Computed values

LDA gives monoclinic AgPd4Pt4Zn in C2/m, no. 12 (remark: doubtful: it includes the strain energy of another functional's geometry) a heat of formation of -0.10 eV per atom. r2SCAN gives orthorhombic Co3Sc2 in Immm, no. 71 an average QTAIM atomic volume of Sc of 11.4 Å³ and an average QTAIM atomic volume of Co of 17.9 Å³. PET-OMat-S (machine-learned potential) gives rhombohedral NPdZr2 in R-3m, no. 166 an elastic constant C44 of 38.06 GPa, a VRH Poisson's ratio of 0.360, an aggregate compressional wave velocity V_P of 5.230 km s⁻¹, a transverse wave speed c_T in a polycrystalline solid of 2.444 km s⁻¹ and an elastic-constant Debye temperature T_D of 325.5 K. Experimentally, ZrB2 (P6/mmm) has a = 3.167, c = 3.529 Å. r2SCAN predicts that AlB2-type ZrB2 in P6/mmm has a cell length c of 3.548 Å.